DFT results

Q: What does r²SCAN give for Eu1 Ni9 Si2 (I4₁/amd, tetragonal)?
A: The electric field gradient V_zz at Eu is 1.98 ×10²¹ V/m², the europium electric field gradient (EFG) asymmetry parameter is 0.00, the magnitude of the Eu quadrupole coupling constant is 43.3 MHz, the highest Eu NQR frequency is 13.0 MHz, the electric field gradient V_zz at Si is 2.64 ×10²¹ V/m² and the silicon electric field gradient (EFG) asymmetry parameter is 0.07.

Task: estimate the r2SCAN+rVV10 result for C₂₂H₂₄Cl₂N₂O₄ (P-1, triclinic).
Answer: electric field gradient V_zz at N 2.77 ×10²¹ V/m², nitrogen electric field gradient (EFG) asymmetry parameter 0.07, magnitude of the N quadrupole coupling constant 1.37 MHz, highest N NQR frequency 1.05 MHz, electric field gradient V_zz at Cl 34.4 ×10²¹ V/m² and chlorine electric field gradient (EFG) asymmetry parameter 0.14

Q: What does r²SCAN give for Si1 Y3 (Pnma, orthorhombic)?
A: The electric field gradient V_zz at Si is -2.21 ×10²¹ V/m² and the silicon electric field gradient (EFG) asymmetry parameter is 0.44.

Q: What does r2SCAN+rVV10 give for Ca1 Cu1 La1 (I4mm, tetragonal)?
A: The electric field gradient V_zz at Ca is -0.44 ×10²¹ V/m², the calcium electric field gradient (EFG) asymmetry parameter is 0.00, the magnitude of the Ca quadrupole coupling constant is 0.437 MHz, the highest Ca NQR frequency is 0.094 MHz, the electric field gradient V_zz at La is -6.56 ×10²¹ V/m² and the lanthanum electric field gradient (EFG) asymmetry parameter is 0.00.

Q: What does r2SCAN+rVV10 give for FrAl(NH2)4 (P4/n)?
A: The electric field gradient V_zz at Fr is 10.1 ×10²¹ V/m², the francium electric field gradient (EFG) asymmetry parameter is 0.00, the electric field gradient V_zz at Al is -0.96 ×10²¹ V/m², the aluminum electric field gradient (EFG) asymmetry parameter is 0.00, the magnitude of the Al quadrupole coupling constant is 3.40 MHz and the highest Al NQR frequency is 1.02 MHz.

Task: estimate the r²SCAN result for B1 Co1 Mo1 (Pnma, orthorhombic).
Answer: electric field gradient V_zz at Mo -4.77 ×10²¹ V/m², molybdenum electric field gradient (EFG) asymmetry parameter 0.32, magnitude of the Mo quadrupole coupling constant 2.54 MHz, highest Mo NQR frequency 0.747 MHz, electric field gradient V_zz at Co 2.41 ×10²¹ V/m² and cobalt electric field gradient (EFG) asymmetry parameter 0.45

Q: What does r²SCAN give for calcium magnesium tungstate (Ca₂MgWO₆) (C2/m, monoclinic)?
A: The electric field gradient V_zz at Ca is -2.62 ×10²¹ V/m², the calcium electric field gradient (EFG) asymmetry parameter is 0.45, the magnitude of the Ca quadrupole coupling constant is 2.58 MHz, the highest Ca NQR frequency is 0.541 MHz, the electric field gradient V_zz at Mg is -0.44 ×10²¹ V/m² and the magnesium electric field gradient (EFG) asymmetry parameter is 0.98.

Q: What does r²SCAN give for Al2 Ni5 Zr1 (I4/mmm, tetragonal)?
A: The electric field gradient V_zz at Zr is -0.88 ×10²¹ V/m², the zirconium electric field gradient (EFG) asymmetry parameter is 0.00, the magnitude of the Zr quadrupole coupling constant is 3.73 MHz, the highest Zr NQR frequency is 1.12 MHz, the electric field gradient V_zz at Al is -0.10 ×10²¹ V/m² and the aluminum electric field gradient (EFG) asymmetry parameter is 0.00.